Simulation summary

PBEsol run on CaZn5 [No. 191] finished: crystallographic density D_x = 6.054 g/cc, cell parameter a = 5.295 Å, lattice parameter c = 4.146 Å, average distance from the Zn site to the atoms in its nearest-neighbour shell = 2.600 Å [experiment: a = 5.427, c = 4.199 Å (CaCu5 type)]
r²SCAN run on Sc2NbWCN3 [No. 156] finished: crystallographic density D_x = 8.14 g/cc, formation energy ΔE_cp relative to the most competing phases = 82 meV per atom, energy of cohesion = 7.00 eV per atom, total DOS at the Fermi energy = 0.01 per eV per atom
r²SCAN run on double perovskite strontium gallium tantalate [No. 225] finished: crystallographic density D_x = 7.05 g/cc, formation energy ΔE_cp relative to the most competing phases = -32 meV per atom, energy of cohesion = 6.19 eV per atom
r2SCAN+rVV10 run on CaAgUCl6 [No. 147] finished: crystallographic density D_x = 4.87 g/cc, formation energy ΔE_cp relative to the most competing phases = 37 meV per atom, energy of cohesion = 4.27 eV per atom
r²SCAN run on CsAgF5 [P21] finished: crystallographic density D_x = 4.36 g/cc, energy of cohesion = 2.81 eV per atom
r²SCAN run on Cs3InH6 [C2/m] finished: crystallographic density D_x = 3.94 g/cc, formation energy ΔE_cp relative to the most competing phases = 35 meV per atom, energy of cohesion = 2.02 eV per atom
PBE run on NaCeSi2N4 [No. 82] finished: crystallographic density D_x = 4.60 g/cc, formation energy ΔE_cp relative to the most competing phases = 75 meV per atom, energy of cohesion = 5.50 eV per atom
r2SCAN+rVV10 run on K2S2O5 [No. 11] finished: crystallographic density D_x = 2.43 g/cc, formation energy ΔE_cp relative to the most competing phases = 113 meV per atom, energy of cohesion = 4.20 eV per atom [experiment: density = 2.3 g/cm³ (298 K)]
r²SCAN run on YFe2S2 [No. 164] finished: crystallographic density D_x = 5.40 g/cc, energy of cohesion = 4.80 eV per atom, total DOS at the Fermi energy = 0.656 per eV per atom
LDA run on Ag2CuAl [No. 123] finished: crystallographic density D_x = 8.864 g/cc, mean nearest-neighbour distance = 2.706 Å, cell parameter a = 3.922 Å, lattice parameter c = 3.730 Å, average bond length from Ag to its 12 closest atoms = 2.729 Å
r2SCAN+U run on Mn2VO6 [No. 113] finished: crystallographic density D_x = 5.00 g/cc, formation energy ΔE_cp relative to the most competing phases = 25 meV per atom
PBE run on Sr2Zn2Sb3As [No. 107] finished: crystallographic density D_x = 5.73 g/cc, formation energy ΔE_cp relative to the most competing phases = 21 meV per atom, energy of cohesion = 2.66 eV per atom, total DOS at the Fermi energy = 0.14 per eV per atom
r²SCAN run on K2CuSb [Cmcm] finished: crystallographic density D_x = 3.37 g/cc, formation energy ΔE_cp relative to the most competing phases = 15 meV per atom, energy of cohesion = 2.45 eV per atom
r²SCAN run on K2YGaTe4 [No. 82] finished: crystallographic density D_x = 3.78 g/cc, formation energy ΔE_cp relative to the most competing phases = 180 meV per atom, energy of cohesion = 3.30 eV per atom
r²SCAN run on V3B4 [No. 71] finished: crystallographic density D_x = 5.51 g/cc, energy of cohesion = 6.42 eV per atom, total DOS at the Fermi energy = 0.38 per eV per atom [experiment: density = 5.5 g/cm³ (specific gravity)]
r2SCAN+U run on BaCo2O4 [No. 4] finished: crystallographic density D_x = 4.81 g/cc
r²SCAN run on Cs2ZrF6 (cesium hexafluorozirconate) [No. 164] finished: crystallographic density D_x = 4.43 g/cc, formation energy ΔE_cp relative to the most competing phases = -36 meV per atom, energy of cohesion = 5.06 eV per atom
r²SCAN run on Ni2ZrAl [No. 194] finished: crystallographic density D_x = 6.76 g/cc, energy of cohesion = 5.29 eV per atom, total DOS at the Fermi energy = 0.72 per eV per atom
r²SCAN run on InGa11B4O24 [Pm] finished: crystallographic density D_x = 5.79 g/cc, formation energy ΔE_cp relative to the most competing phases = 36 meV per atom, energy of cohesion = 5.34 eV per atom
r2SCAN+rVV10 run on K3Cd2F7 [No. 36] finished: crystallographic density D_x = 3.89 g/cc, formation energy ΔE_cp relative to the most competing phases = 7 meV per atom, energy of cohesion = 3.73 eV per atom
r²SCAN run on NaFe2As2 [No. 139] finished: crystallographic density D_x = 4.85 g/cc, formation energy ΔE_cp relative to the most competing phases = -11 meV per atom, energy of cohesion = 3.53 eV per atom
r²SCAN run on Cs4Al6O11 [No. 12] finished: crystallographic density D_x = 4.08 g/cc, formation energy ΔE_cp relative to the most competing phases = 151 meV per atom, energy of cohesion = 5.39 eV per atom
PBE run on TmTa3O6 [No. 189] finished: crystallographic density D_x = 10.53 g/cc, formation energy ΔE_cp relative to the most competing phases = 40 meV per atom
r2SCAN+rVV10 run on YbCl2 (ytterbium(II) chloride) [No. 58] finished: crystallographic density D_x = 5.00 g/cc, formation energy ΔE_cp relative to the most competing phases = 23 meV per atom, energy of cohesion = 4.29 eV per atom [experiment: YbCl2 (Pbca): density = 5.27 g/cm³]